DFT (r2SCAN) run on Ba5Sb [C2/m] finished: saturation magnetic polarisation Js = 0.010 T, spin polarization ratio at the Fermi level = -5 %
DFT (r2SCAN) run on RbK2Gd(PO4)2 [P-3m1] finished: E_above_hull = 11 meV per atom, atomisation energy per atom = 5.35 eV/atom, theoretical density = 3.89 g cm⁻³
r2SCAN+U+rVV10 run on Cu2FeI4 [I-42m] finished: E_above_hull = 30 meV per atom, theoretical density = 5.32 g cm⁻³, ΔEf with SOC = -0.249 eV/atom
DFT (r2SCAN) run on TiNbIn [P63/mmc] finished: In 5p electron count per atom (filled states) = 2.5, normalized first moment of the occupied In 5p projected density of states about EF = -2.46 eV
r2SCAN+rVV10 run on magnesium metagermanate [P21/m], at T = 300 K finished: κph = 20 W m⁻¹ K⁻¹, isotopically pure κph = 21 W m⁻¹ K⁻¹, κph with boundary scattering for 100 nm grains = 13 W m⁻¹ K⁻¹, phonon thermal diffusivity = 8.0 mm²/s, constant-volume heat capacity = 2.47 MJ/(m³ K), mode-heat-capacity-weighted average anharmonic linewidth as a percentage of frequency = 1.2
SevenNet-l3i5 (machine-learned potential) run on HfWRuC [P-6m2], Re substitutional on W (ReW), 1 in every 8 substituted finished: ΔE_sub = 0.44 eV
r2SCAN + spin-orbit coupling run on As2Se3 [C2/m] (remark: The undoped crystal's own electrons and holes change the coefficient by 10 μV/K or more up to 10¹⁸ per cm³ at 600 K and up to 10¹⁹ at 900 K, and the second set's often at heavier doping and lower temperature too. Those values, of which some even have their sign reversed, hang on the gap, and on giving electrons and holes the same relaxation time. r2SCAN usually makes a gap too narrow. HSE06 gives these bands a gap of 1.03 eV) finished: relaxation-time-normalized electrical conductivity of the undoped crystal at 600 K = 0.013 ×10¹⁸ per Ω m s, relaxation-time-normalized electrical conductivity of the undoped crystal at 900 K = 0.23 ×10¹⁸ per Ω m s
DFT (r2SCAN) run on LaAgSn2 [Cmcm] finished: DOS at the Fermi level (SOC included) = 0.39 per eV per atom
DFT (r2SCAN) run on ZrRhIrAl [F-43m] finished: g(EF) = 0.65 per eV per atom
DFT (r2SCAN) run on Zr5C4N [R-3m] finished: unscreened free-carrier plasma energy ħω_p = 4.00 eV, lowest principal unscreened plasma frequency = 3.19 eV, lowest bulk plasmon energy = 15.94 eV, percentage of solar radiation absorbed by an opaque slab = 56 %, T_lum (film thickness 10 nm) = 32 %, width of the hyperbolic region = 0.00 eV
r2SCAN+rVV10 run on K3Tm3US8 [R-3m] finished: energy separation to the next valence band of the same spin = 0.05 eV
DFT (r2SCAN) run on MgFeNi2C [P4/mmm] finished: slope of ln(magnetic moment) vs. ln(volume) = 1.54
r2SCAN with HSE06 band edges run on Sr2Bi2O7 [Imma], Li on Sr's site, site 4a at 0 0 0, in equilibrium with the phases into which the crystal would decompose finished: midgap formation energy = 2.58 eV
DFT (r2SCAN) run on MnIr3 [I4/mmm] finished: DOS at the Fermi level (SOC included) = 0.82 per eV per atom, atomisation energy per atom including spin-orbit effects = 5.84 eV/atom
hybrid DFT (HSE06) run on MnNi3Ga2 [P-3m1] finished: DOS within ~0.2 eV of EF = 0.379 states/eV per atom, spin polarisation of the electronic states near the Fermi level = -42.12 %, maximum spin magnetic moment on a single atom = 4.186 Bohr magnetons
r2SCAN+rVV10 run on BaSnS3 [Pnma] finished: normalized first moment of the occupied S 3p projected density of states about the VBM = -1.95 eV
DFT (r2SCAN) run on Cu2GaBSe4 [I-4] finished: E_above_hull = 36 meV per atom, atomisation energy per atom = 3.74 eV/atom, theoretical density = 5.63 g cm⁻³
r2SCAN+rVV10 run on RbAuPuS3 [Cmcm] finished: magnitude of ms(Pu) with SOC = 3.92 Bohr magnetons
r2SCAN + spin-orbit coupling run on YCr2C2 [Fddd] finished: MAE density = 0.17 MJ/m³
DFT (r2SCAN) run on Ba3Ir2O9 [R-3c], at T = 600 K finished: intragrain lattice thermal conductivity along a for a grain size of 100 nm = 1.0 W m⁻¹ K⁻¹, κL along b in a single 100 nm grain = 1.0 W m⁻¹ K⁻¹, lattice thermal conductivity along the c axis within a single 100 nm grain = 1.0 W m⁻¹ K⁻¹
DFT (r2SCAN) run on Ca12Pd6Bi [Im-3] finished: reflectivity at 450 nm = 48 %, reflectivity at 550 nm = 49 %, reflectivity at 633 nm = 42 %, reflectivity at 650 nm = 43 %
r2SCAN+rVV10 run on Ag2ZnSnTeS3 [Cm], at T = 300 K finished: intragrain lattice thermal conductivity along a for a grain size of 100 nm = 0.71 W m⁻¹ K⁻¹, κL along b in a single 100 nm grain = 0.83 W m⁻¹ K⁻¹, lattice thermal conductivity along the c axis within a single 100 nm grain = 0.54 W m⁻¹ K⁻¹
r2SCAN+U run on Nd4Ni3O8 [I4/mmm], (105) surface, terminated by O over Nd, from the bulk band edges (remark: 4f levels left out) finished: surface electron affinity χ = 3.30 eV
DFT (r2SCAN) run on SrLaMgTaO6 [F-43m] finished: mean atomic volume = 12.6 Å³/atom
r2SCAN with HSE06 band edges run on NiB/6H-SiC(000-1) interface (remark: this method failed its lab check) finished: electron Schottky barrier = 0.76 eV, hole Schottky barrier = 2.15 eV
DFT (r2SCAN) run on LaNiGa6 [P4/mmm] finished: shear modulus μ = 45.4 GPa, Young's modulus = 117 GPa, Poisson's ratio = 0.28, theoretical density = 7.12 g cm⁻³, modulus of hydrostatic compression = 90.0 GPa, elastic anisotropy (universal index) = 0.04
DFT (PBEsol) run on Ti2As [I4/mmm] finished: DOS within ~0.2 eV of EF = 0.686 states/eV per atom
DFT (r2SCAN) run on Cd2PtAg [P4/mmm] finished: ρλ along the c-axis = 16.46 10⁻¹⁶ Ω m²
r2SCAN+rVV10 run on GdHCl [R-3m] finished: formation enthalpy = -1.65 eV/atom
DFT (r2SCAN) run on La3Nb2P2N4 [I4/mmm] finished: unscreened free-carrier plasma energy ħω_p = 2.40 eV, lowest principal unscreened plasma frequency = 0.57 eV, lowest bulk plasmon energy = 0.83 eV, width of the transparent region above the plasmon frequency = 0.00 eV, percentage of solar radiation absorbed by an opaque slab = 62 %, T_lum (film thickness 10 nm) = 32 %
DFT (r2SCAN) run on FeCo4Pd [P3m1] finished: computed electronic band gap = 0.00 eV
DFT (PBEsol) run on MgSnP2O8 [C2/m], -1% equibiaxial strain in (010) finished: total energy per atom referenced to zero strain = 1.295 meV per atom, ⟨σ∥⟩ (tension positive) = -1.425 GPa